DFT results

Q: What does PET-OMat-S (machine-learned potential) give for Ag$_{2}$CoSiTe$_{4}$ (I$\bar{4}$, tetragonal) (remark: not the ground state)?
A: The Hill shear modulus is 13.04 GPa, the Hill Young's modulus E$_{H}$ is 35.65 GPa, the elastic stiffness coefficient c$_{11}$ is 55.33 GPa, the elastic stiffness coefficient c$_{12}$ is 38.65 GPa, the elastic stiffness coefficient c$_{13}$ is 39.28 GPa and the elastic stiffness coefficient c$_{33}$ is 55.77 GPa.

Task: estimate the SevenNet-l3i5 (machine-learned potential) result for ordered Hf$_{0.8}$Ti$_{0.2}$N (I4/m, tetragonal).
Answer: Hill shear modulus 118.0 GPa, Hill Young's modulus E$_{H}$ 307.1 GPa, elastic stiffness coefficient c$_{11}$ 451.7 GPa, elastic stiffness coefficient c$_{12}$ 171.5 GPa, elastic stiffness coefficient c$_{13}$ 148.7 GPa and elastic stiffness coefficient c$_{33}$ 485.1 GPa